COTe (space group R3m, #160) was studied in rVV10, where its cell volume (hexagonal axes, Z = 3) equals 236.0 Å³.
TaMnIrRh (space group Pmmm) was studied in r2SCAN (remark: doubtful: it relaxed to a cell whose proportions differ from the given one's by over 8%), where its cell volume equals 59.37 Å³, its number of atoms in the cell equals 4 and its volume per atom equals 14.84 Å³.
CsCl-type YRh was studied in optB86b-vdW, where its cell volume equals 39.44 Å³, its number of formula units Z equals 1 and its volume per atom equals 19.72 Å³.
Within PBE, HfZrO3Se (space group Pmm2) (remark: doubtful: it relaxed to a cell whose proportions differ from the given one's by over 8%) is found to have a cell volume of 107.4 Å³, a number of atoms in the cell of 6 and a volume per atom of 17.90 Å³.